Calculations on C20H10Cl2N2 (C2/c) with r²SCAN+rVV10 yield a field gradient Vzz (N) of -9.91 ×10²¹ V/m², a field gradient's asymmetry (N) of 0.31, a quadrupole coupling size (N) of 4.90 MHz, a highest NQR line (N) of 4.05 MHz, a field gradient Vzz (Cl) of 36.2 ×10²¹ V/m² and a field gradient's asymmetry (Cl) of 0.14.

Calculations on Co(SO4)2 (C2/m) with r²SCAN+U+rVV10 yield a field gradient Vzz (Co) of -11.3 ×10²¹ V/m², a field gradient's asymmetry (Co) of 0.49, a quadrupole coupling size (Co) of 115 MHz, a highest NQR line (Co) of 24.0 MHz, a field gradient Vzz (S) of -5.03 ×10²¹ V/m² and a field gradient's asymmetry (S) of 0.04.